{"compound": "Na14Cd2O9", "space_group": "P-3, no. 147", "system": "O vacancy, Wyckoff position 1a (0, 0, 0)", "method": "r²SCAN with HSE06 band edges", "remark": "further charges may be stable", "zero-phonon line (ZPL) for hole capture at q = +1 [eV]": 1.50, "dFC (hole capture, initial charge state +1) [eV]": 0.75, "mean energy of the phonons coupled to hole capture by a centre of charge +1 [meV]": 35, "lower-bound Huang-Rhys factor for capture of a hole by the defect with charge +1": 21.5, "classical barrier for nonradiative hole capture in charge state +1 [eV]": 0.18, "peak photon energy emitted if hole capture by the +1 charge state is radiative [eV]": 0.74}